Computed values

Y4Te4O26S4 in No. 2
functional: r²SCAN
stiffness matrix element C44: 13.8 GPa
stiffness matrix element C55: 20.0 GPa
stiffness matrix element C66: 32.5 GPa
stiffness matrix element C14: -4.4 GPa
stiffness matrix element C15: -1.2 GPa
stiffness matrix element C16: 13.6 GPa

Sc2GaGe2 in P4/mbm
functional: r²SCAN
reflectivity (450 nm): 56 %
reflectivity (550 nm): 56 %
reflectivity (633 nm): 54 %
reflectivity (650 nm): 54 %

Hf2P in No. 58
functional: r²SCAN
avg. Bader charge (Hf): 0.98 e
avg. Bader charge (P): -1.96 e

ε-Ti2N in P42/mnm, -1.5% uniaxial strain along [110]
functional: PBEsol
remark: without LO-TO splitting
highest optical phonon frequency at Γ: 668 cm^-1